First-principles data

According to r2SCAN + SOC, electrons in Ba2BiSbO6 (C2/m) has a Seebeck coefficient at 600 K (doping 1e+18 per cm³) of -570 μV/K, a Seebeck coefficient at 600 K (doping 1e+19 per cm³) of -374 μV/K, a Seebeck coefficient at 600 K (doping 1e+20 per cm³) of -199 μV/K and a Seebeck coefficient at 600 K (doping 1e+21 per cm³) of -76 μV/K.
According to HSE06 + SOC, holes in orthorhombic C3H4AgN3 (Pna2_1, No. 33) has a Seebeck coefficient at 600 K (doping 1e+18 per cm³) of 767 μV/K, a Seebeck coefficient at 600 K (doping 1e+19 per cm³) of 568 μV/K, a Seebeck coefficient at 600 K (doping 1e+20 per cm³) of 369 μV/K and a Seebeck coefficient at 600 K (doping 1e+21 per cm³) of 168 μV/K.
According to r2SCAN + SOC, holes in Sm(OH)2Cl (Pnma) has a Seebeck coefficient at 600 K (doping 1e+18 per cm³) of 700 μV/K, a Seebeck coefficient at 600 K (doping 1e+19 per cm³) of 502 μV/K, a Seebeck coefficient at 600 K (doping 1e+20 per cm³) of 309 μV/K and a Seebeck coefficient at 600 K (doping 1e+21 per cm³) of 142 μV/K.
At the HSE06 + SOC level, holes in orthorhombic Cs1 O4 Tc1 (Pnma, No. 62) (remark: The holes are so heavy that they may hop rather than move in bands, which the calculation assumes) shows a Seebeck coefficient at 600 K (doping 1e+18 per cm³) of 872 μV/K, a Seebeck coefficient at 600 K (doping 1e+19 per cm³) of 674 μV/K, a Seebeck coefficient at 600 K (doping 1e+20 per cm³) of 475 μV/K and a Seebeck coefficient at 600 K (doping 1e+21 per cm³) of 278 μV/K.
According to HSE06 + SOC, holes in monoclinic Ag2 Hg1 S1 Se3 Si1 (Cm, No. 8) has a Seebeck coefficient at 600 K (doping 1e+18 per cm³) of 635 μV/K, a Seebeck coefficient at 600 K (doping 1e+19 per cm³) of 438 μV/K, a Seebeck coefficient at 600 K (doping 1e+20 per cm³) of 251 μV/K and a Seebeck coefficient at 600 K (doping 1e+21 per cm³) of 106 μV/K.
According to r2SCAN + SOC, electron transport in monoclinic O6 Ti1 Y2 Zn1 (P2_1/c, No. 14) has a Seebeck coefficient at 600 K (doping 1e+18 per cm³) of -714 μV/K, a Seebeck coefficient at 600 K (doping 1e+19 per cm³) of -516 μV/K, a Seebeck coefficient at 600 K (doping 1e+20 per cm³) of -322 μV/K and a Seebeck coefficient at 600 K (doping 1e+21 per cm³) of -152 μV/K.
According to r2SCAN + SOC, holes in tetragonal Ba1 Mg2 Pb2 (P4/nmm, No. 129) (remark: The undoped crystal's own electrons and holes change the coefficient by 10 μV/K or more up to 10²¹ per cm³ at 300 K, up to 10²¹ at 600 K and up to 10²¹ at 900 K, and the second set's often at heavier doping and lower temperature too. Those values, of which some even have their sign reversed, hang on the overlap, and on giving electrons and holes the same relaxation time. r2SCAN can close a real gap. HSE06 gives these bands no gap) has a Seebeck coefficient at 600 K (doping 1e+18 per cm³) of -36 μV/K, a Seebeck coefficient at 600 K (doping 1e+19 per cm³) of -37 μV/K, a Seebeck coefficient at 600 K (doping 1e+20 per cm³) of -41 μV/K and a Seebeck coefficient at 600 K (doping 1e+21 per cm³) of -64 μV/K.
According to HSE06 + SOC, holes in monoclinic Al1 Bi2 O6 Sc1 (P2_1/c, No. 14) has a Seebeck coefficient at 600 K (doping 1e+18 per cm³) of 692 μV/K, a Seebeck coefficient at 600 K (doping 1e+19 per cm³) of 494 μV/K, a Seebeck coefficient at 600 K (doping 1e+20 per cm³) of 299 μV/K and a Seebeck coefficient at 600 K (doping 1e+21 per cm³) of 127 μV/K.
At the HSE06 + SOC level, electron transport in rhombohedral Br3 Y1 (R-3, No. 148) shows a Seebeck coefficient at 600 K (doping 1e+18 per cm³) of -776 μV/K, a Seebeck coefficient at 600 K (doping 1e+19 per cm³) of -578 μV/K, a Seebeck coefficient at 600 K (doping 1e+20 per cm³) of -380 μV/K and a Seebeck coefficient at 600 K (doping 1e+21 per cm³) of -182 μV/K.
According to r2SCAN + SOC, electron transport in tetragonal B2 Ru5 Ta3 (P4/mbm, No. 127) (remark: The undoped crystal's own electrons and holes change the coefficient by 10 μV/K or more up to 10²¹ per cm³ at 300 K, up to 10²¹ at 600 K and up to 10²¹ at 900 K, and the second set's often at heavier doping and lower temperature too. Those values hang on the overlap, and on giving electrons and holes the same relaxation time. r2SCAN can close a real gap. HSE06 gives these bands no gap) has a Seebeck coefficient at 600 K (doping 1e+18 per cm³) of -5 μV/K, a Seebeck coefficient at 600 K (doping 1e+19 per cm³) of -5 μV/K, a Seebeck coefficient at 600 K (doping 1e+20 per cm³) of -5 μV/K and a Seebeck coefficient at 600 K (doping 1e+21 per cm³) of -6 μV/K.
At the r2SCAN + SOC level, holes in trigonal Cu2 Li1 P2 Sm1 (P-3m1, No. 164) (remark: The undoped crystal's own electrons and holes change the coefficient by 10 μV/K or more up to 10²¹ per cm³ at 300 K, up to 10²¹ at 600 K and up to 10²¹ at 900 K, and the second set's often at heavier doping and lower temperature too. Those values, of which some even have their sign reversed, hang on the overlap, and on giving electrons and holes the same relaxation time. r2SCAN can close a real gap. In the DFT code and without spin-orbit coupling, HSE06 gives these bands no gap) shows a Seebeck coefficient at 600 K (doping 1e+18 per cm³) of -6 μV/K, a Seebeck coefficient at 600 K (doping 1e+19 per cm³) of -6 μV/K, a Seebeck coefficient at 600 K (doping 1e+20 per cm³) of -3 μV/K and a Seebeck coefficient at 600 K (doping 1e+21 per cm³) of 24 μV/K.
According to HSE06 + SOC, holes in Ga3AlO6 (R-3) has a Seebeck coefficient at 600 K (doping 1e+18 per cm³) of 815 μV/K, a Seebeck coefficient at 600 K (doping 1e+19 per cm³) of 616 μV/K, a Seebeck coefficient at 600 K (doping 1e+20 per cm³) of 419 μV/K and a Seebeck coefficient at 600 K (doping 1e+21 per cm³) of 227 μV/K.